We ran r2SCAN+SOC on YPd2AgGa2 (P-3m1) and found that its unit cell volume (Z = 1) is 107.4 Å³.